PtGeSe (space group Pca21) was studied in DFT-r2SCAN, where its electronic band gap at 300 K from the r2SCAN meta-GGA equals 0.49 eV.